Simulation summary

compound; symmetry; method; result
Cr5O12; Pbcn; r2SCAN+U; "volume of the unit cell (68 atoms) 960.8 Å³; volume per atom 14.13 Å³"
Ta₃CN₂; Imm2; PET-OMat-S (machine-learned potential); "cell volume 281.7 Å³; number of atoms in the cell 24; volume per atom 11.74 Å³"
ilmenite-type zinc metastannate; -; HISS; volume of the conventional unit cell (hexagonal axes, Z = 6) 336.0 Å³
Si₃Ge₅; Cm; Tersoff (force field); "unit-cell volume 345.6 Å³; number of formula units Z 2; volume per atom 21.60 Å³"